Calculated properties

DFT (r2SCAN) predicts that Ca5Sn2 [Cccm, orthorhombic] has an electron occupation of the 5s subshell per tin atom of 1.7, a centroid of the occupied Sn 5s PDOS (E_F = 0) of -7.09 eV, an electron occupation of the 5p subshell per tin atom of 4.5 and a centroid of the occupied Sn 5p PDOS (E_F = 0) of -1.63 eV.
HSE06+SOC gives hole transport in ordered BaTe0.5Se0.5 [Pmmn, orthorhombic] a Seebeck coefficient (1e+18 cm⁻³ doping, 900 K) of 671 μV/K, a Seebeck coefficient (1e+19 cm⁻³ doping, 900 K) of 473 μV/K, a Seebeck coefficient (1e+20 cm⁻³ doping, 900 K) of 283 μV/K and a Seebeck coefficient (1e+21 cm⁻³ doping, 900 K) of 121 μV/K.
r2SCAN+rVV10 shifted to the HSE06 gap gives Tl2Au2P2Se6 [C2/m, monoclinic] a calculated excess of the optical onset over the energy gap of 0.54 eV, a direct absorption edge (α = 10 μm⁻¹) of 2.67 eV, a 589 nm absorption coefficient due to k-conserving transitions of 0.53 per μm and a theoretical maximum power conversion efficiency of a 0.5 μm thick solar cell from direct absorption of 14.9 %.
r2SCAN+U gives Ti7Cl16 [P21/c, monoclinic] a C46 of -1.7 GPa.
SevenNet-0 (machine-learned potential) predicts that Al2AgCu4 [R3m, rhombohedral] has a G_H of 28.52 GPa, an aggregate Young's modulus Y (VRH) of 78.75 GPa, an elastic stiffness c11 of 148.4 GPa, an elastic stiffness c12 of 95.49 GPa, an elastic stiffness c13 of 77.62 GPa and an elastic stiffness c33 of 191.1 GPa.
hybrid DFT (HSE06) gives Ag2SrSnCl6 [R3, rhombohedral] (remark: without LO-TO splitting) a highest Γ-point phonon frequency of 219 cm⁻¹.
DFT (r2SCAN) gives La2MgGe2 [P4/mbm, tetragonal] an E_f of -0.85 eV per atom.
r2SCAN, from the Fermi surface predicts that Ge3SbO8 [Immm, orthorhombic] has a direction-averaged plasma frequency of 2.99 eV.
DFT (r2SCAN) predicts that HfZr6Zn2 [P-1, triclinic] has an imaginary part of the interband dielectric function at 0.5 eV of 121, an imaginary part of the interband dielectric function at 0.75 eV of 75, an imaginary part of the interband dielectric function at 1 eV of 53, an imaginary part of the interband dielectric function at 1.25 eV of 38, an imaginary part of the interband dielectric function at 1.5 eV of 31 and an imaginary part of the interband dielectric function at 2 eV of 22.
DFT (r2SCAN) predicts that Hf6FeCo [Amm2] has a log-log slope of magnetic moment versus volume of 2.48 and an incompressibility K of 117 GPa.
DFT (r2SCAN) gives YRhInAl4 [P4/mmm, tetragonal] a real part of the dielectric function at 633 nm of 5.0 and a dielectric loss factor ε″ at 633 nm wavelength of 18.
r2SCAN with HSE06 band edges predicts that Vac_{O} in KBePO4 [Pna21, orthorhombic] (Wyckoff position 4a (0.01, 0.59, 0.01)) (remark: further charges may be stable; From another starting structure this defect rearranged the whole cell, so a lower form exists, its energies are upper limits, and its levels may be wrong) has a number of unpaired electrons per defect of charge +2 of 0.00, a number of unpaired electrons per defect of charge +1 of 1 and a number of unpaired electrons per defect of charge 0 of 0.00.
DFT (PBEsol) gives Mg2Rh2Zn(100) surface [P4/mbm, tetragonal] (12.9 Å thick film) (remark: doubtful) an electronic density of states near the Fermi level (within about 0.2 eV) of 0.424 states/eV per atom.
DFT (PBEsol) predicts that SrAu2PdGe [Imm2, orthorhombic] has a V/N of 20.4 Å^3/atom.
r2SCAN+rVV10 gives La3N [P63/mcm, hexagonal] a μ_La of 0.15 μB.
r2SCAN+rVV10 gives BaEr2Te4 [Pnma, orthorhombic] a ⟨V_Bader⟩(Ba) of 28.3 Å3, a ⟨V_Bader⟩(Er) of 17.0 Å3 and a ⟨V_Bader⟩(Te) of 44.9 Å3.
DFT (r2SCAN) predicts that tetragonal HfO2(100) surface (7.1 Å thick film) has a surface electron affinity χ of 1.78 eV. In experiments on HfO2 (phase not stated), the surface electron affinity is 2.5 eV.
r2SCAN+rVV10 predicts that Pb(001) on top of B-terminated AlB2(0001) (aluminium diboride type) has an interfacial work of separation of 1.27 J/m2, a W_ad (capped at 2γ_metal) of 0.93 J/m2, a wetting angle of 0 degrees and an interfacial separation of 2.39 angstrom.
PET-OMat-S (machine-learned potential) predicts that Sc8Mg3ZnGa4 [Pm-3m] has a V/N of 20.0 Å^3/atom.
DFT (r2SCAN) gives Ba3ScGa2O8 [C2/m] a distance between the nearest gallium and oxygen atoms of 1.83 angstrom, a distance between the nearest scandium and oxygen atoms of 2.09 angstrom and a distance between the nearest barium and oxygen atoms of 2.55 angstrom.
DFT (PBEsol) gives Ca2ZrO4(100) surface [Pbam, orthorhombic] (5.7 Å thick film) a surface electron affinity χ of 3.01 eV.
DFT (r2SCAN) gives Sc5Ni4Ru [P4/mmm, tetragonal] a C11 of 203 GPa, a C12 of 78.8 GPa, a C13 of 89.4 GPa, a C33 of 178 GPa, a C44 of 52.6 GPa and a C66 of 50.6 GPa.
r2SCAN+U gives BiCrGeO6 [P42nm, tetragonal] a phonon free energy at 50 K of 73 meV per atom, a phonon free energy at 100 K of 72 meV per atom, a phonon free energy at 200 K of 65 meV per atom, a phonon free energy at 298 K of 51 meV per atom, a phonon free energy at 600 K of -26 meV per atom and a phonon free energy at 1000 K of -183 meV per atom.
r2SCAN+rVV10 predicts that Im-3m Ta(110) on P42/mbc SeO2(100) has a d_min (film–substrate) of 1.90 angstrom and an interface dipole of -0.88 eV.